Simulation summary

r2SCAN gives the cadmium lead tin telluride CdPb2SnTe4 in P2/m, #10 a volume of 32.4 Å³/atom.
DD-RSH-CAM gives thallium substituting for lead (Tl_Pb) in tetragonal PbO (remark: further charges may be stable) an emission width at 300 K (electron capture at charge 0) of 0.48 eV.
HSE06 gives the cesium potassium scandium fluoride CsK2ScF6 in P21/c, #14 a calculated band gap of 8.40 eV.
r2SCAN predicts that intermetallic Ti4Ni3Zn2 in C2/m, #12 has a mean Bader charge (Ti) of 1.12 e, a mean Bader charge (Ni) of -1.05 e and a mean Bader charge (Zn) of -0.66 e.
r2SCAN+rVV10 with HSE06 band edges predicts that nickel substituting for magnesium (Ni_Mg) in magnesium cadmium sulfide MgCd4S5 in I-4, #82 has a zero phonon line (electron capture at charge +1) of 1.96 eV, a relaxation energy (electron capture at charge +1) of 0.33 eV, a mean phonon energy (electron capture at charge +1) of 31 meV, a lower bound on the Huang Rhys factor (electron capture at charge +1) of 10.6, a classical barrier to nonradiative capture (electron capture at charge +1) of 2.00 eV and an emission peak if radiative (electron capture at charge +1) of 1.63 eV.
r2SCAN gives scheelite-type YVO4 (001) (terminated by 2 O, with YV beneath) a tensile surface stress averaged over directions of 1.8 N/m.
WC gives Mg2 Se1 Te1 in P4/mmm, #123 (1/1 SL) (remark: doubtful: it includes the strain energy of another functional's geometry) an energy of formation of -1.00 eV/atom.
r2SCAN predicts that the barium zinc zirconium nitride BaZnZr2N4 in Cmcm, #63 has a mean Bader charge (Ba) of 1.39 e, a mean Bader charge (Zn) of 0.97 e, a mean Bader charge (Zr) of 2.33 e and a mean Bader charge (N) of -1.76 e.
PET-OMAD-S (machine-learned potential) predicts that Ge11 Si3 in R3m, #160 has a volume of 22.1 Å³/atom.
HSE12s gives the hafnium nickel germanide Hf6NiGe2 in P-62m, #189 a calculated band gap of 0.00 eV.
r2SCAN gives Ag6InF12 in R-3 an electron density of states mass of 11 m_e, an effective density of conduction states at 300 K of 8.9e+20 per cm³, a distance to the next conduction band of its spin of 0.00 eV, a distance to the conduction bottom of the other spin of 1.90 eV, a hole mass of 8.9 m_e and a hole density of states mass of 12 m_e.
r2SCAN predicts that Ti4HgGaN2 in P-6m2 has a states at Fermi level with spin-orbit coupling of 0.45 per eV per atom.
LDA gives ZrTi3Te8 in R-3m (-1.5% uniaxial strain along [1-100]) a calculated band gap of 0.00 eV.
r2SCAN predicts that RbMnNpO6 in P312 has an energy above hull of 102 meV/atom, a cohesive energy of 5.15 eV/atom, a density of 5.24 g/cm³ and a formation energy with spin-orbit coupling of -2.374 eV/atom.
r2SCAN gives intermetallic Ni5Al in Cmmm, #65 a longest distance from Ni to its first shell of neighbours of 2.502 Å.
HSE06+D3(BJ) predicts that C14H18Br2N2Pd in P-1 (at 2 GPa) has a calculated smallest direct gap of 3.833 eV.
HSE12s gives HgSbAs in P3m1 a density of states within about 0.2 eV of the Fermi level of 0.249 states/eV per atom.
r2SCAN+rVV10 predicts that Pb(111) on Li3PO4(010) (remark: this method failed a lab check: a work of adhesion's change between two substrates) has a work of separation of 0.33 J/m², a work of adhesion (at most twice the metal's surface energy) of 0.33 J/m² and a contact angle of 107 degrees.
r2SCAN gives MgNiGe2 in P4/nmm a nearest neighbours (Ni–Ge) of 2.36 Å and a nearest neighbours (Mg–Ge) of 2.69 Å.
HSE06 predicts that As4 Si2 Sr3 in C2/c, #15 has a calculated band gap of 1.49 eV.
r2SCAN predicts that intermetallic Zr2Au3Zn5 in Cmc21, #36 has a net moment of 0.04 μB/atom.
HSE06 predicts that a statistically disordered mixed crystal of GaPAs (74.5% As) in F-43m, #216 has a calculated band gap of 1.69 eV.
AMSET, without screening, in r2SCAN with spin-orbit coupling gives the lanthanum vanadium nitride LaVN3 in P1, #1 (temperature: 900, carriers: electrons, doping: 19) a mobility of electrons at 900 K by AMSET of 2 cm²/(V s), a Seebeck coefficient with 10¹⁹ electrons per cm³ at 900 K by AMSET of -543 μV/K and a peak power factor with electrons at 900 K by AMSET of 6.8 μW/(cm K²).
HSE06 gives the lanthanum yttrium scandium sulfide LaY2ScS6 in R3, #146 a calculated band gap of 3.28 eV.